{"compound": "NiSi4P3", "space_group": "Pmm2", "method": "a learned potential, quasi-harmonic to first order, on a structure that the potential relaxed and DFT didn't", "thermal expansion along c at 300 K by a learned potential [10⁻⁶/K]": 3.2}